First-principles data

| crystal | space group | theory | result |
|---|---|---|---|
| Zr$_{2}$VW$_{3}$ | Cmmm, orthorhombic | DFT (PBE) | volume of the unit cell 206.3 Å³; number of formula units Z 2 |
| m = 4 monophosphate tungsten bronze W$_{2}$O$_{4}$(PO$_{4}$) | - | r2SCAN+U | volume of the unit cell 610.3 Å³; number of formula units Z 4; volume per atom 13.87 Å³ |
| Ca$_{2}$Nb$_{3}$O$_{6}$I | P$\bar{3}$c1, trigonal | DFT (r2SCAN) | volume of the unit cell (Z = 2) 427.0 Å³; volume per atom 17.79 Å³ |
| Hf$_{3}$ZrCo$_{4}$Ni$_{4}$Zn$_{4}$ | P$\bar{4}$3m, cubic | DFT (r2SCAN) | volume of the unit cell 214.9 Å³; number of formula units Z 1; volume per atom 13.43 Å³ |
| Ba$_{4}$Sb$_{2}$Te | I$\bar{4}$2d, tetragonal | r2SCAN+rVV10 | volume of the unit cell 1139 Å³; number of formula units Z 4; volume per atom 40.68 Å³ |
| ThCr2Si2-type LaCo2P2 | I4/mmm | DFT (PBE) | volume of the unit cell 159.9 Å³; number of formula units Z 2 |
| Li$_{3}$GeS | R$\bar{3}$m, rhombohedral | r2SCAN+rVV10 | volume of the unit cell (hexagonal axes, Z = 6) 487.5 Å³ |
| Hf2N2O | Cc | DFT (PBEsol) | volume of the unit cell (Z = 4) 247.3 Å³ |
| zinc-blende InAs | F-43m | PBEsol+D3(BJ) | volume of the unit cell (8 atoms) 223.7 Å³; volume per atom 27.96 Å³ |
| Ba$_{3}$CaS$_{4}$ | Cmmm, orthorhombic | GAM | volume of the unit cell 503.8 Å³; number of formula units Z 2; volume per atom 31.49 Å³ |
| Cs$_{7}$Zn$_{12}$InSe$_{16}$ | Cm, monoclinic | r2SCAN+rVV10 | volume of the unit cell 1996 Å³; number of atoms in the cell 72 |
| RbAuS | P-6m2 | MACE-MPA-0 (machine-learned potential) | volume of the unit cell 85.76 Å³; number of formula units Z 1 |